Within DFT (r2SCAN), Zr3NbO [Pm-3m] is found to have a cell volume (5 atoms) of 90.35 Å³.

GeHf2O6 [C222, orthorhombic] was studied in DFT (PBEsol), where its unit cell volume equals 391.1 Å³ and its number of formula units Z equals 2.

ordered In0.5Ga0.5As [P3m1, trigonal] was studied in PBE+D3(BJ), where its cell volume equals 103.6 Å³ and its number of atoms in the cell equals 4.

Within PBE+D3(BJ), ScBP2 [P-3m1] is found to have a unit cell volume of 110.7 Å³ and a number of atoms in the cell of 8.

Within DFT (r2SCAN), SnPtMg2La [I4mm, tetragonal] is found to have a unit cell volume of 239.1 Å³, a number of formula units Z of 2 and a volume per atom of 23.91 Å³.

MoGeSi [F222] was studied in SevenNet-l3i5 (machine-learned potential), where its unit-cell volume (24 atoms) equals 351.5 Å³.

Within r2SCAN+D3(BJ)-ATM, InGaS3 [R32] is found to have a unit cell volume (hexagonal axes) of 600.0 Å³ and a number of formula units Z of 6.

TiZrCu2Tl2Te6 [C2/m, monoclinic] was studied in DFT (r2SCAN), where its unit cell volume equals 673.0 Å³, its number of formula units Z equals 2 and its volume per atom equals 28.04 Å³.

Within DFT (PBE), Mg2Ag3In3 [P-6m2] is found to have a volume of the unit cell (Z = 1) of 167.8 Å³ and a volume per atom of 20.97 Å³.

AlPt2Ti [P4/mmm, tetragonal] was studied in hybrid DFT (HSE06), where its unit cell volume (Z = 1) equals 58.56 Å³.

Li4MgP2 [R-3m] was studied in MACE-MPA-0 (machine-learned potential), where its unit cell volume (hexagonal axes, 21 atoms) equals 404.7 Å³.

ZrSc3 [P4/mmm, tetragonal] was studied in DFT (LDA), where its cell volume (4 atoms) equals 88.42 Å³.